First-principles data

compound  space group  theory  result
ScMg2In  Amm2, orthorhombic  r2SCAN meta-GGA  Bader partial charge averaged over Sc sites 1.21 e; Bader partial charge averaged over Mg sites 0.66 e; Bader partial charge averaged over In sites -2.52 e
CuZn5  P-62m, hexagonal  r2SCAN meta-GGA  Bader partial charge averaged over Cu sites -0.21 e; Bader partial charge averaged over Zn sites 0.04 e
fluorobenzoic acid  P21/c, monoclinic  r2SCAN+rVV10  Bader partial charge averaged over C sites 0.30 e; Bader partial charge averaged over H sites 0.21 e; Bader partial charge averaged over O sites -1.24 e; Bader partial charge averaged over F sites -0.69 e
Zr2SiP3  P-4m2, tetragonal  r2SCAN meta-GGA  Bader partial charge averaged over Zr sites 1.72 e; Bader partial charge averaged over Si sites 0.01 e; Bader partial charge averaged over P sites -1.15 e
FeIr3  Cmmm  r2SCAN meta-GGA  Bader partial charge averaged over Fe sites 0.84 e; Bader partial charge averaged over Ir sites -0.28 e
MnPtCuGa  F-43m, cubic  r2SCAN meta-GGA  Bader partial charge averaged over Mn sites 0.77 e; Bader partial charge averaged over Pt sites -1.19 e; Bader partial charge averaged over Cu sites 0.04 e; Bader partial charge averaged over Ga sites 0.37 e
TlCaTiBr6  C2/c, monoclinic  r2SCAN+U+rVV10  Bader partial charge averaged over Tl sites 0.73 e; Bader partial charge averaged over Ca sites 1.56 e; Bader partial charge averaged over Ti sites 1.82 e; Bader partial charge averaged over Br sites -0.68 e
Sc2CuZn  Fm-3m, cubic  r2SCAN meta-GGA  Bader partial charge averaged over Sc sites 1.48 e; Bader partial charge averaged over Cu sites -1.53 e; Bader partial charge averaged over Zn sites -1.43 e